* La-Cu-Au compound LaCuAu₁₁ (C2/m, #12): r2SCAN meta-GGA interband ε2 (0.5 eV) 104, interband ε2 (0.75 eV) 74, interband ε2 (1 eV) 49, interband ε2 (1.25 eV) 31, interband ε2 (1.5 eV) 22, interband ε2 (2 eV) 13
* Sc₂AsP (P6₃/mmc, #194): r2SCAN meta-GGA interband ε2 (3 eV) 14, interband ε2 (5 eV) 8.3
* Ca-Mg-Pd compound Ca₂MgPd₃ (R-3m, #166): r2SCAN meta-GGA interband ε2 (3 eV) 7.3, interband ε2 (5 eV) 5.5
* Mg-Zr-Ga compound MgZr₂Ga₂ (P4/mbm, #127): r2SCAN meta-GGA interband ε2 (3 eV) 12, interband ε2 (5 eV) 10
* TiTaNb2 (P4/mmm): r2SCAN meta-GGA interband ε2 (3 eV) 18, interband ε2 (5 eV) 18
* Mg-Ag-Au compound Mg₃Ag₃Au₂ (Pmmm, #47): r2SCAN meta-GGA interband ε2 (0.5 eV) 93, interband ε2 (0.75 eV) 40, interband ε2 (1 eV) 29, interband ε2 (1.25 eV) 22, interband ε2 (1.5 eV) 17, interband ε2 (2 eV) 6.7
* Y4Te2SeS (P2/m): r2SCAN+rVV10 interband ε2 (0.5 eV) 73, interband ε2 (0.75 eV) 29, interband ε2 (1 eV) 15, interband ε2 (1.25 eV) 11, interband ε2 (1.5 eV) 12, interband ε2 (2 eV) 10
* Hg₄TeSe₂S (I-42m, #121): r2SCAN+rVV10 interband ε2 (0.5 eV) 4.5, interband ε2 (0.75 eV) 4.3, interband ε2 (1 eV) 4.2, interband ε2 (1.25 eV) 4.2, interband ε2 (1.5 eV) 4.5, interband ε2 (2 eV) 7.0
* Sr-Au-Zn compound SrAu₉Zn₂ (I4₁/amd, #141): r2SCAN meta-GGA interband ε2 (3 eV) 6.0, interband ε2 (5 eV) 4.2
* Ho (Fm-3m): r2SCAN meta-GGA interband ε2 (3 eV) 11, interband ε2 (5 eV) 2.6
* Pd₈SbTe₂ (C2/m, #12): r2SCAN meta-GGA interband ε2 (0.5 eV) 87, interband ε2 (0.75 eV) 56, interband ε2 (1 eV) 43, interband ε2 (1.25 eV) 34, interband ε2 (1.5 eV) 27, interband ε2 (2 eV) 16
* scandium zinc germanide (Sc₆Zn₅Ge) (Cmmm, #65): r2SCAN meta-GGA interband ε2 (0.5 eV) 22, interband ε2 (0.75 eV) 7.2, interband ε2 (1 eV) 11, interband ε2 (1.25 eV) 21, interband ε2 (1.5 eV) 27, interband ε2 (2 eV) 21